Sr₆SeS₅ in C2/m, S_Se by DD-RSH-CAM (remark: further charges may be stable) => transition level above valence band (+2/0) 0.12 eV, transition level below conduction band (+2/0) 4.03 eV